Calculated properties

At the r2SCAN+rVV10 level, GeSc2Se4 (Fd-3m, no. 227) shows a volume of the conventional unit cell of 1428 Å³ and a number of atoms in the cell of 56. At the DFT (PBEsol) level, CaLa2O6Sn (R3, no. 146) shows a volume of the conventional unit cell (hexagonal axes, Z = 3) of 433.0 Å³. At the r2SCAN+rVV10 level, La2Na2Se5Sn (C2/m, no. 12) shows a volume of the conventional unit cell (Z = 4) of 1114 Å³. At the DFT (r2SCAN) level, BeCPbTe (I2_12_12_1, no. 24) shows a volume of the conventional unit cell of 386.7 Å³ and a number of formula units Z of 4. At the DFT (PBE) level, ordered Hf0.25Zr0.5Ti0.25 (P-6m2, no. 187) shows a volume of the conventional unit cell of 87.00 Å³ and a number of atoms in the cell of 4. At the DFT (r2SCAN) level, ReSiZr (P-62m, no. 189) shows a volume of the conventional unit cell (Z = 3) of 144.1 Å³ and a volume per atom of 16.01 Å³. At the PBE+U level, CuLa4NiO8 (Cmmm, no. 65) (remark: doubtful) shows a volume of the conventional unit cell (Z = 2) of 407.5 Å³. According to DFT (PBE), GaNb3RhV3 (R3, no. 146) has a volume of the conventional unit cell (hexagonal axes, Z = 3) of 372.0 Å³. At the DFT (r2SCAN) level, Sc2Fe3Si (P63/mmc) shows a volume of the conventional unit cell of 173.9 Å³, a number of atoms in the cell of 12 and a volume per atom of 14.49 Å³. At the PET-OMat-S (machine-learned potential) level, CdHgSe4Sn2 (C2/m, no. 12) shows a volume of the conventional unit cell of 419.8 Å³ and a number of atoms in the cell of 16. At the hybrid DFT (HSE06) level, AlCu2InPd2Ti2 (P-4m2, no. 115) shows a volume of the conventional unit cell (8 atoms) of 120.1 Å³ and a volume per atom of 15.01 Å³. At the DFT (LDA) level, ScCu2Au2Sn (Imm2) shows a volume of the conventional unit cell (Z = 2) of 197.2 Å³. At the r2SCAN+rVV10 level, zinc-blende ZnPo shows a volume of the conventional unit cell of 248.6 Å³, a number of formula units Z of 4 and a volume per atom of 31.08 Å³. At the PBE+D3(BJ)+SOC level, CsNaSe (F-43m, no. 216) shows a volume of the conventional unit cell (Z = 4) of 456.6 Å³. At the DFT (r2SCAN) level, Sc2MoAs2S2 (R3m) shows a volume of the conventional unit cell (hexagonal axes) of 437.9 Å³, a number of atoms in the cell of 21 and a volume per atom of 20.85 Å³. According to PBE+D3(BJ), Al2As3In (P3m1, no. 156) has a volume of the conventional unit cell (6 atoms) of 148.6 Å³. At the hybrid DFT (HSE06) level, zinc-blende tin monocarbide shows a volume of the conventional unit cell (Z = 4) of 127.0 Å³. According to DFT (PBEsol), Ag4Ga5In (Cm, no. 8) has a volume of the conventional unit cell of 378.5 Å³, a number of formula units Z of 2 and a volume per atom of 18.93 Å³. According to hybrid DFT (HSE06), ordered MgS0.8Se0.2 (R3m, no. 160) has a volume of the conventional unit cell (hexagonal axes) of 702.0 Å³ and a number of atoms in the cell of 30. At the SevenNet-0 (machine-learned potential) level, AlGa2Li3OS5 (Cm, no. 8) shows a volume of the conventional unit cell of 380.9 Å³ and a number of atoms in the cell of 24. At the DFT (r2SCAN) level, Cs2NaBiCl6 (Fm-3m) shows a volume of the conventional unit cell (Z = 4) of 1287 Å³. According to DFT (r2SCAN), caesium iodide (CsI) (Fm-3m, no. 225) has a volume of the conventional unit cell of 472.2 Å³ and a number of formula units Z of 4. According to MACE-MPA-0 (machine-learned potential), C6Mo5W (Amm2, no. 38) has a volume of the conventional unit cell (Z = 2) of 246.8 Å³. According to DFT (r2SCAN), AgBaLuS3 (Cmcm, no. 63) has a volume of the conventional unit cell of 571.0 Å³ and a number of atoms in the cell of 24.